First-principles data

NiSi (111) [Pnma] on top of KPrS2 (10-14) [R-3m] was studied in r2SCAN+rVV10 with HSE06 band edges (remark: this method failed a lab check: a barrier's change between two metals on one substrate; 4f levels left out), where its φ_Bn equals 1.01 eV and its φ_Bp equals 2.07 eV. orthorhombic RhOF in Pmmn, #59 was studied in r2SCAN+rVV10, where its average on-site force constant of Rh equals 496 N/m, its average on-site force constant of O equals 277 N/m and its average on-site force constant of F equals 154 N/m. orthorhombic In2TlAl2Sb5 in Imm2, #44 (at 3 GPa) was studied in r²SCAN, where its lowest zone-center optical phonon frequency (negative if imaginary) equals 19.14 cm^-1. cubic Ra2LuNpO6 in Fm-3m, #225 was studied in r2SCAN shifted to the HSE06 gap, where its long-wavelength limit of the optical refractive index n_∞ equals 2.01, its ε_∞ equals 4.03, its RI at 589 nm equals 2.05, its V_d equals 35, its threshold energy for direct absorption of 1 per micrometer equals 3.48 eV and its calculated optical absorption onset relative to E_g equals 0.43 eV.